DFT results

Calculations on the (131) surface of NdNiGa2 (space group Cmmm) with RPBE yield a barrier to splitting adsorbed N2 in RPBE of 1.61 eV, a barrier to splitting gaseous N2 in RPBE of 1.19 eV, an energy of N2's fragments side by side in RPBE of -0.71 eV, a transition-state energy for splitting N2 in RPBE of 1.19 eV and an adsorption energy of whole N2 in RPBE of -0.42 eV.
Calculations on the HoRu3B2 (10-10) surface (space group P6/mmm, No. 191) with RPBE yield a barrier to splitting adsorbed N2 in RPBE of 1.33 eV, a barrier to splitting gaseous N2 in RPBE of 0.18 eV, an energy of N2's fragments side by side in RPBE of -0.92 eV, a transition-state energy for splitting N2 in RPBE of 0.18 eV and an adsorption energy of whole N2 in RPBE of -1.15 eV.
With RPBE, we obtain for the DyNi2B2 (11-1) surface (space group C2/c, No. 15) a barrier to splitting adsorbed N2 in RPBE of 1.36 eV, a barrier to splitting gaseous N2 in RPBE of 0.71 eV, an energy of N2's fragments side by side in RPBE of 0.16 eV, a transition-state energy for splitting N2 in RPBE of 0.71 eV and an adsorption energy of whole N2 in RPBE of -0.65 eV.